{"formula": "Mg4HfSnO8", "sg": "P2/m, no. 10", "xc": "DFT (r2SCAN)", "conventional cell volume [Å³]": 155.9, "number of formula units Z": 1, "volume per atom [Å³]": 11.14}
{"formula": "chalcopyrite AgInTe2", "xc": "hybrid DFT (HSE06)", "conventional cell volume (Z = 4) [Å³]": 547.0}
{"formula": "Cs2PuCl6", "sg": "Fm-3m, no. 225", "xc": "r2SCAN+rVV10", "conventional cell volume [Å³]": 1144, "number of atoms in the cell": 36}
{"formula": "InGa2Sb3", "sg": "P3m1, no. 156", "xc": "PET-OMat-S (machine-learned potential)", "conventional cell volume [Å³]": 193.4, "number of atoms in the cell": 6, "volume per atom [Å³]": 32.23}
{"formula": "ZnGa2Se4", "sg": "Ama2, no. 40", "xc": "DFT (PBEsol)", "conventional cell volume (Z = 4) [Å³]": 658.7}
{"formula": "K3RhO3", "sg": "P-1, no. 2", "xc": "DFT (r2SCAN)", "conventional cell volume (14 atoms) [Å³]": 252.3}
{"formula": "Sr3Au6Ge2Si", "sg": "P-3m1, no. 164", "xc": "DFT (r2SCAN)", "conventional cell volume (Z = 1) [Å³]": 298.0}
{"formula": "BeInF3", "sg": "Pnma, no. 62", "xc": "r2SCAN+rVV10", "conventional cell volume [Å³]": 290.4, "number of formula units Z": 4}